{"compound": "monoclinic Fe5O8", "space_group": "C2/m", "method": "GW (G₀W₀@r2SCAN)", "distance between the two spins' valence tops [eV]": 0.28, "distance between the two spins' conduction bottoms [eV]": 0.32, "quasiparticle weight at valence top": 0.71, "quasiparticle weight at conduction bottom": 0.68}